Calculated properties

- monoclinic CuAgCd4Ga2Se8 [Pm, No. 6]: HSE06 mean distance from Ag to its 4 nearest neighbours 2.659 Å, mean distance from Cu to its 4 nearest neighbours 2.495 Å